Calculated properties

According to r²SCAN, quasi-harmonic to first order, at constant pressure, with the electrons' part, if any, CuAg8 (space group I4/mmm) has a heat capacity at constant pressure at 300 K by r2SCAN of 230.4 J/(mol K).

According to DFT (r2SCAN), La7Co2In2 (space group Cmmm) has an energy above hull of 119 meV/atom, a cohesive energy of 3.99 eV/atom, a states at Fermi level of 1.01 per eV per atom, an unenhanced Sommerfeld coefficient of 26.2 mJ/(mol K²) and a density of 6.37 g/cm³.

According to DFT (r2SCAN), NaY(CO3)F2 (space group Pnma) has an isochoric heat capacity (50 K) of 28.0 J/(mol K), an isochoric heat capacity (100 K) of 74.4 J/(mol K), an isochoric heat capacity (200 K) of 123.2 J/(mol K), an isochoric heat capacity (298 K) of 145.6 J/(mol K), an isochoric heat capacity (600 K) of 175.2 J/(mol K) and an isochoric heat capacity (1000 K) of 188.8 J/(mol K).

At the DFT (r2SCAN) level, orthorhombic Bi2GeO5 (space group Cmc21, orthorhombic) shows an isochoric heat capacity (50 K) of 42.4 J/(mol K), an isochoric heat capacity (100 K) of 83.2 J/(mol K), an isochoric heat capacity (200 K) of 133.6 J/(mol K), an isochoric heat capacity (298 K) of 159.2 J/(mol K), an isochoric heat capacity (600 K) of 186.4 J/(mol K) and an isochoric heat capacity (1000 K) of 194.4 J/(mol K).

At the r²SCAN+U level, kotoite-type Mn3(BO3)2 shows a vibrational entropy (50 K) of 10 J/(mol K), a vibrational entropy (100 K) of 44 J/(mol K), a vibrational entropy (200 K) of 123 J/(mol K), a vibrational entropy (298 K) of 189 J/(mol K), a vibrational entropy (600 K) of 340 J/(mol K) and a vibrational entropy (1000 K) of 468 J/(mol K).

At the PBEsol+DMFT level, PtMn8 (space group I4/mmm) shows an electronic heat capacity coefficient γ of 49.320 mJ/(mol K²).

According to DFT (r2SCAN), orthorhombic TiV3Mn4 (space group Pmmm, orthorhombic) has an energy above hull of 8 meV/atom, a cohesive energy of 4.15 eV/atom, a states at Fermi level of 0.51 per eV per atom, an unenhanced Sommerfeld coefficient of 9.68 mJ/(mol K²) and a density of 6.60 g/cm³.

According to DFT (r2SCAN), tetragonal NbCuGe2 (space group P4/nmm, tetragonal) has an energy above hull of 0.0 meV/atom, a cohesive energy of 4.80 eV/atom, a states at Fermi level of 0.26 per eV per atom, an unenhanced Sommerfeld coefficient of 2.44 mJ/(mol K²) and a density of 8.27 g/cm³.